Computed values

Formula & Space group & Method & Elastic tensor component C$_{11}$ [GPa] & Elastic tensor component C$_{12}$ [GPa] & Elastic tensor component C$_{13}$ [GPa] & Elastic tensor component C$_{22}$ [GPa] & Elastic tensor component C$_{23}$ [GPa] & Elastic tensor component C$_{33}$ [GPa] \\
\hline
Ta2Se3 & C2/m & r2SCAN & 85.6 & 48.0 & 40.1 & 170 & 62.7 & 139 \\